Co2Hf2H(010) surface in Cmce, No. 64 was studied in PBEsol, where its E_vac − EF equals 3.94 eV.
Ca3Au14Bi in P3m1 was studied in r2SCAN, where its N(EF) including spin-orbit coupling equals 0.27 per eV per atom.
GaKGeSeS3 in P1, No. 1 was studied in HSEsol, where its computed direct gap Eg,dir equals 3.528 eV.
LuHBrI in P3m1, No. 156 was studied in HSE06+D3, where its mean atomic volume equals 24.0 A^3/atom.
C20H20N6O8Zn in P-1, No. 2 was studied in r2SCAN+rVV10, where its average atomic basin volume of zinc from Bader analysis equals 9.0 Å^3, its average atomic basin volume of carbon from Bader analysis equals 8.6 Å^3, its average atomic basin volume of oxygen from Bader analysis equals 16.6 Å^3, its average atomic basin volume of nitrogen from Bader analysis equals 14.3 Å^3 and its average atomic basin volume of hydrogen from Bader analysis equals 4.0 Å^3.
Within HSE06 with r2SCAN's spin-orbit shift, the SnS2/HfNCl vdW heterojunction is found to have a computed energy gap of HfNCl of 3.37 eV and a computed energy gap of SnS2 of 2.46 eV.
Ni3Cu2La in P6/mmm, No. 191 was studied in HSEsol, where its mean atomic volume equals 14.1 A^3/atom.
Within r2SCAN, Nb2Ta4Hf in Ama2, No. 40 is found to have a width of the hyperbolic region of 0.00 eV and an interband ε2 averaged over 800–2500 nm of 74.